DFT results

r2SCAN+U predicts that Fe2Li3O5 (C2/m, No. 12) has a net magnetisation of 1.0 μB per formula unit.